First-principles data

KIrIn5 (space group P4/mmm)
functional: r2SCAN meta-GGA
magnetic moment per formula unit: 0.00 μB

cubic Na12Li4Al4GeTe12 (space group I23)
functional: HSE06 hybrid DFT
magnetic moment per formula unit: 0.00 μB

L12 Ni3Cu
functional: r2SCAN meta-GGA
magnetic moment per formula unit: 1.71 μB

triclinic Li2CoW2O8 (space group P-1)
functional: r2SCAN meta-GGA
magnetic moment per formula unit: 0.00 μB

monoclinic RhSi15C16 (space group Cm)
functional: r2SCAN meta-GGA
magnetic moment per formula unit: 0.00 μB

Ni2CrTaO6 (space group R3)
functional: DD-RSH-CAM
remark: another spin order may be lower
magnetic moment per formula unit: 3.0 μB

SrLaCoH6 (space group F-43m)
functional: PBEsol+SOC
remark: another spin order may be lower
magnetic moment per formula unit: 0.53 μB

orthorhombic Cr3Pt3Au2 (space group Cmmm)
functional: r2SCAN meta-GGA
remark: not the ground state
magnetic moment per formula unit: 11.85 μB

chalcopyrite AgInSe2 (space group I-42d)
functional: r2SCAN+rVV10
magnetic moment per formula unit: 0.00 μB

rhombohedral gallium ferrite (space group R32)
functional: r2SCAN meta-GGA
remark: not the ground state
magnetic moment per formula unit: 5.0 μB

trigonal PdNi2 (space group P-3m1)
functional: DFT (PBE)
magnetic moment per formula unit: 1.61 μB

orthorhombic Ba3LaRuZnO8 (space group Amm2)
functional: HSE06 hybrid DFT
remark: another spin order may be lower
magnetic moment per formula unit: 3.00 μB

cubic K3InBr4 (space group Pm-3m)
functional: r2SCAN meta-GGA
magnetic moment per formula unit: 0.00 μB

orthorhombic Pd3Se (space group Cmcm)
functional: HSE06 hybrid DFT
magnetic moment per formula unit: 0.00 μB

tetragonal TaNi6Te2 (space group I4mm)
functional: r2SCAN meta-GGA
magnetic moment per formula unit: 0.00 μB

CeMg2Ga2 (space group P4/mmm)
functional: r2SCAN meta-GGA
magnetic moment per formula unit: 0.00 μB

tetragonal K3Rh2 (space group P4/nmm)
functional: r2SCAN meta-GGA
magnetic moment per formula unit: 0.00 μB

rhombohedral zinc germanate (space group R-3)
functional: r2SCAN meta-GGA
magnetic moment per formula unit: 0.00 μB

orthorhombic Ti3B (space group Pnma)
functional: r2SCAN meta-GGA
magnetic moment per formula unit: 0.00 μB

orthorhombic Sn2Ge3Si14 (space group C222_1)
functional: r2SCAN+rVV10
magnetic moment per formula unit: 0.00 μB

La17GdCu6O36 (space group C2/m)
functional: HSE06 hybrid DFT
remark: the magnetic order is undecided
magnetic moment per formula unit: 7.00 μB

Ba3Ca3InBi2 (space group P-62m)
functional: DFT (PBE)
magnetic moment per formula unit: 0.86 μB

trigonal TlGeCl7 (space group P-3)
functional: vdW-DF-cx
magnetic moment per formula unit: 0.00 μB

orthorhombic Bi2Fe4O9 (space group Pbam)
functional: r2SCAN+U
remark: in its own antiferromagnetic order
magnetic moment per formula unit: 0.00 μB

trigonal manganese(II) iodide (space group P-3m1)
functional: rev-vdW-DF2
remark: not the ground state
magnetic moment per formula unit: 5.00 μB

trigonal RuRh4Ni5 (space group P3m1)
functional: DFT (PBEsol)
remark: another spin order may be lower
magnetic moment per formula unit: 3.89 μB

rhombohedral FePd3 (space group R-3m)
functional: optPBE-vdW
magnetic moment per formula unit: 4.17 μB

orthorhombic Mn2Cd5Ga (space group Pbam)
functional: MS0
remark: another spin order may be lower
magnetic moment per formula unit: 7.72 μB

hexagonal NaBeAs (space group P6_3/mmc)
functional: r2SCAN+rVV10
magnetic moment per formula unit: 0.00 μB

orthorhombic Rb2PtAs2 (space group Cmmm)
functional: DFT (PBE)
magnetic moment per formula unit: 0.00 μB

rhombohedral SnBiSb2 (space group R3m)
functional: r2SCAN meta-GGA
magnetic moment per formula unit: 0.00 μB

monoclinic Cs2Sc4O7 (space group P2_1/c)
functional: r2SCAN meta-GGA
magnetic moment per formula unit: 0.00 μB